{"compound": "BrCl", "space_group": "P3_1", "method": "HSE06+D3", "net magnetization [μB per atom]": 0.0}